DFT results

We ran r2SCAN on Ba2BiSbO6 (R-3) and found that its magnetic moment is 0.00 Bohr magnetons per atom. We ran r2SCAN on H_{i} migration in ZnSe (zinc(II) selenide) (-1 charge state) and found that its three-dimensional migration energy is 1.11 eV. We ran HSE06 on the Si_{Ga}-F_{i} associate in InGaZnO4 (IGZO) (P2/m) (chemically ordered alloy) (remark: Si_Ga–F_i(0) can rearrange into a lower defect; Si_Ga–F_i can rearrange into a lower defect; F_i can rearrange into a lower defect) and found that its pairing energy for Si_{Ga}[+] + F_{i}[−] -> (Si_{Ga}-F_{i})[0] (> 0 is attractive) is 0.36 eV. We ran r2SCAN on TaFe5Pt6 (Cmmm) and found that its shear elastic modulus is 99.6 GPa, its Young's modulus is 260 GPa, its Poisson's ratio σ is 0.31, its mass per unit volume is 15.8 g cm⁻³, its B is 224 GPa and its universal anisotropic index is 0.86. We ran r2SCAN with HSE06 band edges on a La_{Mg} center in La2MgNiO6 (R-3) (growth conditions most conducive to defect formation) (remark: further charges may be stable) and found that its formation energy (E_F = E_g/2) is 2.81 eV. When Mn3OF5 (P-1) is calculated with HSE06, the calculated VBM–CBM gap is 0.00 eV. When n-type carriers in Nd2HgO4 (C2/m) is calculated with HSE06, the (PF/τ)_max (300 K) is 5.1 ×10¹⁰ W/(m K² s), the (PF/τ)_max (600 K) is 11 ×10¹⁰ W/(m K² s) and the (PF/τ)_max (900 K) is 15 ×10¹⁰ W/(m K² s). We ran r2SCAN on Ge on Zr's site next to a vacancy of Zr in monoclinic ZrO2 (P21/c) (remark: the host may rearrange around Ge_Zr–v_Zr(-2)) and found that its metastable (2−/−) charge transition level above the VBM is 1.01 eV and its metastable (3−/2−) charge transition level above the VBM is 1.41 eV. When La6FeAl2 (P-62m) is calculated with r2SCAN, the minimum lanthanum–iron bond distance d_min is 3.01 Å and the minimum lanthanum–aluminum bond distance d_min is 3.25 Å. We ran HSE06 on a (101)-oriented AgAlSeS surface (I2_12_12_1) (outermost layer Ag, subsurface S, from the bulk band edges) and found that its valence band maximum below the vacuum level is 6.38 eV. We ran MS0 on an Al_{i}[0] center in LaRuPd2Al4 (R-3m) (32-atom supercell) and found that its near-Fermi-level density of states (DOS, window half-width ≈ 0.4 eV) is 0.404 states/eV per atom. We ran r2SCAN on FeOTe (Cmmm) and found that its zz component of the Fe electric-field-gradient tensor in its principal axis system is -4.39 ×10²¹ V/m², its EFG asymmetry parameter η at the Fe site is 0.09, its zz component of the O electric-field-gradient tensor in its principal axis system is -5.34 ×10²¹ V/m², its EFG asymmetry parameter η at the O site is 0.09, its O quadrupolar coupling magnitude is 3.31 MHz and its highest O NQR frequency is 0.991 MHz. When an orthorhombic phosphorus pentoxide (100)/cubic potassium chloride (110) heterostructure is calculated with r2SCAN+rVV10 with HSE06 band edges, the valence band offset of P2O5 with respect to KCl is -3.56 eV and the conduction band offset of P2O5 with respect to KCl is -2.54 eV. When YbSnTeO6 (P312) is calculated with r2SCAN, the zz component of the Sn electric-field-gradient tensor in its principal axis system is 6.39 ×10²¹ V/m², the EFG asymmetry parameter η at the Sn site is 0.00, the zz component of the Te electric-field-gradient tensor in its principal axis system is 3.33 ×10²¹ V/m², the EFG asymmetry parameter η at the Te site is 0.00, the zz component of the O electric-field-gradient tensor in its principal axis system is 9.82 ×10²¹ V/m² and the EFG asymmetry parameter η at the O site is 0.92. We ran r2SCAN on amorphous Zr70Co30 (remark: a learned potential made the glass) and found that its mass density ρ_m is 7.088 g cm⁻³, its mean number of nearest neighbours is 12.437, its mean bond length ⟨d⟩ is 3.011 Å and its energy of formation from the elements is -0.050 eV/atom. We ran BEEF-vdW on LiGdF4 (gadolinium lithium fluoride) (I4_1/a) (remark: in its own antiferromagnetic order) and found that its magnetic moment is 0.00 Bohr magnetons per atom. We ran r2SCAN on a (001)-oriented ScCuAl surface (Amm2) and found that its γ_surf is 1.62 J/m^2. We ran r2SCAN on Sr2MgIn3Sn4 (P-4m2) and found that its L* value is 82, its a* coordinate in CIELAB color space is -2, its b* is -1 and its metric chroma C*_ab is 2. When the orthorhombic AuSn4(001)/orthorhombic dicobalt silicide (100) interface is calculated with r2SCAN+rVV10, the work of separation W_sep is 3.13 J/m^2, the shortest distance across the interface is 2.47 Å and the contact potential is 0.26 eV. We ran r2SCAN+rVV10 on the tetragonal Ba4As2O(001)/cubic strontium oxide (100) interface, coincidence cell 2 and found that its work of separation W_sep is 0.524 J/m^2, its shortest distance across the interface is 2.62 Å and its interface dipole is 0.820 eV. We ran r2SCAN on TlAg2SrF8 (P2/m) and found that its ΔE_f is -2.24 eV/atom. When InCr2S4 (Fd-3m) is calculated with r2SCAN+SOC, the orbital moment of Cr for a-axis magnetisation is -0.020 μ_B. We ran PBEsol on Ti4MoAl3 (P4/mmm) and found that its near-Fermi-level density of states (DOS, window half-width ≈ 0.2 eV) is 0.789 states/eV per atom. We ran r2SCAN on La2CoIr3As4 (P-4m2) and found that its 5d-projected local density of states at the Fermi level per eV per lanthanum atom is 0.51, its 4f-projected local density of states at the Fermi level per eV per lanthanum atom is 0.090, its 3d-projected local density of states at the Fermi level per eV per cobalt atom is 0.61, its 5d-projected local density of states at the Fermi level per eV per iridium atom is 0.39, its 4s-projected local density of states at the Fermi level per eV per arsenic atom is 0.041 and its 4p-projected local density of states at the Fermi level per eV per arsenic atom is 0.23. When ZrSnC2 (P3m1) is calculated with PET-OMAD-S (machine-learned potential), the softest optical mode frequency at q = 0 (negative if unstable) is 101.6 cm-1. When TiVWCr (F-43m) is calculated with r2SCAN, the volume is 14.3 Å3/atom. We ran r2SCAN+rVV10 on SrAg2SnBr6 (R-3) and found that its volume is 31.2 Å3/atom. We ran r2SCAN+rVV10 on Li2Ge3I8 (C2/m) and found that its volume is 33.1 Å3/atom. When Heusler Ru2TiSn (Fm-3m) is calculated with revPBE, the ΔE_f is -0.54 eV/atom. When MgAl2Si6O16 (P1) is calculated with r2SCAN, the hole effective mass along a direction 6° from [110] is 15 mₑ and the hole effective mass along a direction 29° from [1−10] is 19 mₑ. We ran r2SCAN+U on PbFe2(AsO4)2(OH)2 (C2/m) and found that its shear elastic modulus is 46 GPa and its Young's modulus is 120 GPa. We ran r2SCAN+rVV10 on Se (selenium) (Cc) and found that its m_e* is 1.10 mₑ.